Computed values

When ordered Hf0.5Zr0.5N (P4/mmm, #123) is calculated with DFT-HSE06, the computed band gap is 0.0 eV. We ran DFT-PBEsol on BaMoSe4 (I41/a) and found that its lowest optical phonon at the zone centre (negative if imaginary) is -30.04 cm⁻¹. We ran r²SCAN+rVV10 on Ag2 Cl4 K1 Li1 (I222, #23) and found that its quadrupole coupling size (Cl) is 17.3 MHz and its highest NQR line (Cl) is 8.74 MHz. When Co1 Si1 Zr1 (Pnma, #62) ((100) biaxial strain, ε = -3%) is calculated with HISS, the density of states within about 0.4 eV of the Fermi level is 0.424 states/eV per atom, the energy relative to the unstrained cell is 33.51 meV/atom and the mean in-plane stress, positive in tension is -13.03 GPa. When ilmenite-type NaBiO3 is calculated with DFT-r2SCAN, the electronic permittivity is 4.01, the ionic permittivity is 5.58, the refractive index is 2.00, the birefringence is 0.368, the reflectance below the gap is 0.112 and the electronic polarisability is 8.56 Å³ per formula unit. When the (010) surface of Hg4SeS3 (Pmn21) (ending in Hg2SeS over Hg2S2) is calculated with r²SCAN+rVV10, the surface energy is 0.3 J/m2. When Au1 Ba2 Ni1 (Amm2, #38) is calculated with DFT-r2SCAN, the plasma frequency is 3.31 eV, the rms Fermi velocity is 4.39 ×10⁵ m/s, the resistivity times mean free path is 21.4 ×10⁻¹⁶ Ω m², the lowest plasma frequency is 2.42 eV, the highest plasma frequency is 4.07 eV and the resistivity times mean free path along best axis is 15.4 ×10⁻¹⁶ Ω m². We ran r²SCAN+rVV10 on an orthorhombic PbCl2 (001)/rhombohedral KLuS2 (10-14) stack, lattice match 2 and found that its work of separation is 0.467 J/m², its shortest distance across is 2.75 Å and its interface dipole is 0.102 eV.